Computed values

formula; space group; theory; result
Ag3PoF7; Cm, monoclinic; r²SCAN; "nearest neighbours (Po–F) 2.13 Å; nearest neighbours (Ag–F) 2.28 Å"
TiLiKI6; P312, trigonal; r²SCAN+rVV10; "nearest neighbours (Ti–I) 2.76 Å; nearest neighbours (Li–I) 2.92 Å; nearest neighbours (K–I) 3.42 Å"
Ni10LaBa; Pmmm, orthorhombic; r²SCAN; "nearest neighbours (Ni–Ni) 2.41 Å; nearest neighbours (La–Ni) 2.85 Å; nearest neighbours (Ba–Ni) 2.95 Å"
NbDyEu2O6; I4/m, tetragonal; r²SCAN; "nearest neighbours (Nb–O) 2.00 Å; nearest neighbours (Dy–O) 2.21 Å; nearest neighbours (Eu–O) 2.57 Å"
Ba2(PO4)Br; P21/c; r²SCAN; "nearest neighbours (P–O) 1.53 Å; nearest neighbours (Ba–O) 2.64 Å; nearest neighbours (Ba–Br) 3.42 Å"
ZnIrRh4; Pmmm, orthorhombic; r²SCAN; "nearest neighbours (Rh–Rh) 2.63 Å; nearest neighbours (Rh–Zn) 2.67 Å; nearest neighbours (Rh–Ir) 2.69 Å"
OsRhYb2O6; C2/m, monoclinic; r²SCAN; "nearest neighbours (Os–O) 1.98 Å; nearest neighbours (Rh–O) 2.04 Å; nearest neighbours (Yb–O) 2.23 Å"
SnZnMg30O32; P4/mmm, tetragonal; r²SCAN; "nearest neighbours (Zn–O) 1.95 Å; nearest neighbours (Mg–O) 1.96 Å; nearest neighbours (Sn–O) 2.29 Å"
NiCuTeO6; P42nm, tetragonal; r²SCAN+U; "nearest neighbours (Te–O) 1.91 Å; nearest neighbours (Ni–O) 1.92 Å; nearest neighbours (Cu–O) 1.94 Å"
AlAgCs2As2; Ibam, orthorhombic; r²SCAN+rVV10; "nearest neighbours (Al–As) 2.52 Å; nearest neighbours (Ag–As) 2.82 Å; nearest neighbours (Cs–As) 3.53 Å"
InCoLa3; R-3c, rhombohedral; r²SCAN; "nearest neighbours (La–Co) 2.65 Å; nearest neighbours (La–In) 3.58 Å"
La2YPt2AgIn3; Amm2; r²SCAN; "nearest neighbours (Ag–In) 2.82 Å; nearest neighbours (Pt–In) 2.90 Å; nearest neighbours (Y–Pt) 3.06 Å; nearest neighbours (La–Pt) 3.10 Å"
TaAg6F12; R-3, rhombohedral; r²SCAN; "nearest neighbours (Ta–F) 1.91 Å; nearest neighbours (Ag–F) 2.21 Å"
RhZnNaF6; P-31c, trigonal; r²SCAN; "nearest neighbours (Rh–F) 1.99 Å; nearest neighbours (Zn–F) 2.04 Å; nearest neighbours (Na–F) 2.30 Å"
Au2Rb2TeSe; Amm2, orthorhombic; r²SCAN+rVV10; "nearest neighbours (Au–Se) 2.44 Å; nearest neighbours (Au–Te) 2.59 Å; nearest neighbours (Rb–Au) 3.50 Å; nearest neighbours (Rb–Se) 3.51 Å"
Y4Co3C5; C2/m; r²SCAN; "nearest neighbours (C–C) 1.35 Å; nearest neighbours (Co–C) 1.77 Å; nearest neighbours (Y–C) 2.39 Å"